We ran DFT (r2SCAN) on the La-Cu-Sn compound LaCu2Sn2 in P4/nmm and found that its unit-cell volume (Z = 2) is 214.7 Å³. When LaCu3Al2Ta2O12 in Pn-3 is calculated with DFT (r2SCAN), the unit cell volume is 414.0 Å³ and the number of formula units Z is 2. We ran DFT (r2SCAN) on Gd15AcBi16O48 in R3 and found that its conventional cell volume (hexagonal axes, 240 atoms) is 3840 Å³. We ran DFT (r2SCAN) on RbKBiNbO6 in Pc and found that its unit-cell volume is 282.4 Å³ and its number of atoms in the cell is 20.